Computed values

r2SCAN+rVV10 predicts that C16H14CoN4O2S2 (P-1) has an electron band mass of 14.00 m0. r2SCAN+rVV10 gives Im-3m K(100) on Pnma SrHfO3(010) a closest atomic contact across the interface of 2.69 Å and an interface dipole barrier of 0.635 eV. r²SCAN predicts that FeNi3Pd (P-1) has a resistivity × MFP, worst axis of 12.2 ×10⁻¹⁶ Ω m² and a degree of spin polarization of the current of 75 %. r²SCAN predicts that the (11-20) surface of La5Sn3C (P63/mcm) has a work function Φ of 3.78 eV. r2SCAN+U predicts that LaYNpO6 (P-31c) has a distance to the convex hull of 56 meV per atom and a ρ_calc of 6.53 g/cm^3. r²SCAN predicts that BaY2F8 (P4/mmm) has a stiffness coefficient c11 of 145 GPa, a stiffness coefficient c12 of 49.5 GPa, a stiffness coefficient c13 of 32.9 GPa, a stiffness coefficient c33 of 112 GPa, a stiffness coefficient c44 of 27.4 GPa and a stiffness coefficient c66 of 40.5 GPa. r²SCAN predicts that Na2Ru2O7 (C2/m) has an electron effective mass me* at 5° from a of 3.7 m0 and an electron mass 5° off the ab-plane normal of 9.8 m0. r2SCAN+rVV10 predicts that BiIn3S6 (P2_1/m) has a bulk elastic modulus of 39 GPa.